Computed values

compound & space group & case & theory & energy of formation [eV] \\
\hline
intermetallic Ba3Au4 & R-3 & neutral vacant Au site (site 3 of 3), 28-site supercell, μ_Au at the Au-rich limit & PET-OMAD-S (machine-learned potential) & 0.82 \\